Computed values

Formula; Symmetry; Functional; Result
Pd6AuBi2; C2/m; r²SCAN; "unscreened Drude plasma frequency ħω_p 4.48 eV; lowest of the three principal unscreened plasma energies 3.75 eV; localized surface plasmon resonance quality factor −ε1/ε2 at 633 nm 0.24; solar-weighted absorptance of an optically thick sample 38 %; visible transmittance T_vis at a film thickness of 10 nm 25 %; spectral extent of optical hyperbolicity 0.00 eV"
Hf2CuSb3; P-4m2; r²SCAN; "unscreened Drude plasma frequency ħω_p 3.93 eV; lowest of the three principal unscreened plasma energies 2.17 eV; lowest volume plasmon energy Ep 17.23 eV; localized surface plasmon resonance quality factor −ε1/ε2 at 633 nm 0.10; solar-weighted absorptance of an optically thick sample 48 %; visible transmittance T_vis at a film thickness of 10 nm 33 %"
CaY3Cu4; R-3m; r²SCAN; "unscreened Drude plasma frequency ħω_p 4.89 eV; lowest of the three principal unscreened plasma energies 4.62 eV; lowest volume plasmon energy Ep 10.28 eV; localized surface plasmon resonance quality factor −ε1/ε2 at 633 nm 0.70; solar-weighted absorptance of an optically thick sample 37 %; visible transmittance T_vis at a film thickness of 10 nm 54 %"
Mg3Pd3Zn2; Immm; r²SCAN; "unscreened Drude plasma frequency ħω_p 6.06 eV; lowest of the three principal unscreened plasma energies 4.79 eV; localized surface plasmon resonance quality factor −ε1/ε2 at 633 nm 1.4; solar-weighted absorptance of an optically thick sample 26 %; visible transmittance T_vis at a film thickness of 10 nm 37 %; ⟨ε2^inter⟩ (800–2500 nm) 44"
CaMg2Ni; Cmcm; r²SCAN; "unscreened Drude plasma frequency ħω_p 4.87 eV; lowest of the three principal unscreened plasma energies 4.11 eV; lowest volume plasmon energy Ep 10.51 eV; localized surface plasmon resonance quality factor −ε1/ε2 at 633 nm 0.66; solar-weighted absorptance of an optically thick sample 29 %; visible transmittance T_vis at a film thickness of 10 nm 29 %"
Mg5Ag; Cm; r²SCAN; "unscreened Drude plasma frequency ħω_p 6.72 eV; lowest of the three principal unscreened plasma energies 6.33 eV; lowest volume plasmon energy Ep 10.59 eV; localized surface plasmon resonance quality factor −ε1/ε2 at 633 nm 2.2; solar-weighted absorptance of an optically thick sample 15 %; visible transmittance T_vis at a film thickness of 10 nm 20 %"
BaScSb; I4/mmm; r2SCAN+rVV10; "unscreened Drude plasma frequency ħω_p 1.76 eV; lowest of the three principal unscreened plasma energies 0.76 eV; lowest volume plasmon energy Ep 10.99 eV; solar-weighted absorptance of an optically thick sample 65 %; visible transmittance T_vis at a film thickness of 10 nm 40 %; spectral extent of optical hyperbolicity 0.00 eV"
Sc3ZnAl3Si2; P-62m; r²SCAN; "unscreened Drude plasma frequency ħω_p 3.36 eV; lowest of the three principal unscreened plasma energies 2.80 eV; lowest volume plasmon energy Ep 15.65 eV; solar-weighted absorptance of an optically thick sample 44 %; visible transmittance T_vis at a film thickness of 10 nm 16 %; spectral extent of optical hyperbolicity 0.00 eV"
Sc3C2; R-3c; r²SCAN; "unscreened Drude plasma frequency ħω_p 2.30 eV; lowest of the three principal unscreened plasma energies 1.63 eV; lowest volume plasmon energy Ep 11.48 eV; solar-weighted absorptance of an optically thick sample 60 %; visible transmittance T_vis at a film thickness of 10 nm 38 %; spectral extent of optical hyperbolicity 0.14 eV"
Sr3Al4Ge2; P-62m; r²SCAN; "unscreened Drude plasma frequency ħω_p 3.49 eV; lowest of the three principal unscreened plasma energies 3.00 eV; lowest volume plasmon energy Ep 13.34 eV; solar-weighted absorptance of an optically thick sample 40 %; visible transmittance T_vis at a film thickness of 10 nm 20 %; spectral extent of optical hyperbolicity 0.00 eV"
MgZr2Ru5Si2; P4/mbm; r²SCAN; "unscreened Drude plasma frequency ħω_p 2.85 eV; lowest of the three principal unscreened plasma energies 2.15 eV; lowest volume plasmon energy Ep 20.60 eV; solar-weighted absorptance of an optically thick sample 48 %; visible transmittance T_vis at a film thickness of 10 nm 19 %; spectral extent of optical hyperbolicity 0.00 eV"
Pt5Zn6; Immm; r²SCAN; "unscreened Drude plasma frequency ħω_p 5.49 eV; lowest of the three principal unscreened plasma energies 4.19 eV; lowest volume plasmon energy Ep 13.95 eV; localized surface plasmon resonance quality factor −ε1/ε2 at 633 nm 0.64; solar-weighted absorptance of an optically thick sample 35 %; visible transmittance T_vis at a film thickness of 10 nm 30 %"
CaCu8Zn3; P3m1; r²SCAN; "unscreened Drude plasma frequency ħω_p 4.87 eV; lowest of the three principal unscreened plasma energies 4.78 eV; lowest volume plasmon energy Ep 10.92 eV; localized surface plasmon resonance quality factor −ε1/ε2 at 633 nm 1.3; solar-weighted absorptance of an optically thick sample 23 %; visible transmittance T_vis at a film thickness of 10 nm 31 %"
Ca4In3Al; P4/mmm; r²SCAN; "unscreened Drude plasma frequency ħω_p 5.89 eV; lowest of the three principal unscreened plasma energies 5.59 eV; lowest volume plasmon energy Ep 10.84 eV; localized surface plasmon resonance quality factor −ε1/ε2 at 633 nm 0.76; solar-weighted absorptance of an optically thick sample 33 %; visible transmittance T_vis at a film thickness of 10 nm 36 %"
Y2Zn5Ga3; Ibam; r²SCAN; "unscreened Drude plasma frequency ħω_p 5.09 eV; lowest of the three principal unscreened plasma energies 4.86 eV; lowest volume plasmon energy Ep 13.69 eV; localized surface plasmon resonance quality factor −ε1/ε2 at 633 nm 0.01; solar-weighted absorptance of an optically thick sample 40 %; visible transmittance T_vis at a film thickness of 10 nm 23 %"
Hf2CuGa3; Cm; r²SCAN; "unscreened Drude plasma frequency ħω_p 3.70 eV; lowest of the three principal unscreened plasma energies 3.06 eV; lowest volume plasmon energy Ep 16.35 eV; solar-weighted absorptance of an optically thick sample 47 %; visible transmittance T_vis at a film thickness of 10 nm 25 %; spectral extent of optical hyperbolicity 0.00 eV"